First-principles data

MgGaS₂Cl (P321) was studied in r2SCAN+rVV10, where its energy barrier for interlayer sliding equals 0.21 meV/Å² and its interlayer sliding barrier (at the harder gap if there are two) equals 0.21 meV/Å².

Within DFT-r2SCAN, yttrium monochloride (YCl) (R3̄m) is found to have an energy barrier for interlayer sliding of 0.47 meV/Å² and an interlayer sliding barrier (at the harder gap if there are two) of 0.47 meV/Å².